anatase O2Ti (#141), Nb_{Ti}-Al_{Ti} pair
functional: HSE
remark: shallow levels aren't counted
minimum stable charge: 0 e